MACE-MPA-0 (machine-learned potential) predicts that Ru3IrCo3 (R3m) has a lowest optical phonon at the zone centre (negative if imaginary) of 60.26 cm⁻¹.